Calculated properties

tetragonal ordered Ga0.5Al0.5Sb in P-4m2 by HSE06@PBE → calculated E_gap 0.96 eV
fcc Cu, at 4.5 GPa by PW91 → density of states within about 0.2 eV of the Fermi energy 0.297 states/eV per atom, mean carrier speed at the Fermi energy 11.06 10⁵ m/s, ħω_p (directional average) 9.066 eV, ρ × λ (directional average) 6.652 10⁻¹⁶ Ω m²; vs experiment: Cu (Fm-3m) at ambient pressure: plasma energy 9.3 eV (bulk, Drude parameter)
triclinic Na3SrMnO5 in P1 by r2SCAN → calculated E_gap 0.99 eV
hexagonal CaMgSi in P-6m2, (11-20)-oriented surface, t_film = 11.4 Å by PBE (remark: doubtful: it includes the strain energy of another functional's geometry) → specific surface energy 0.85 J/m²